| Crystal | Symmetry | Method | Result |
|---|---|---|---|
| hexagonal Al6Ga2Co | P-62m | DFT (r2SCAN) | E_form -0.12 eV/atom |
| hexagonal PdNi2N | P6_3/mmc | a learned potential, on a structure that the potential relaxed and DFT didn't | volume after relaxation with a machine-learning interatomic potential instead of DFT 10.60 Å³ per atom; ΔEf with both energy and relaxation from an ML potential instead of DFT 0.154 eV/atom; ML-potential decomposition energy (negative if stable, structure relaxed by the potential and not by DFT) 189 meV per atom |